At the r²SCAN level, a (01-12)-oriented TiScC2 surface [R-3m] shows a non-dissociative NH3 adsorption energy with the r2SCAN functional of -1.13 eV.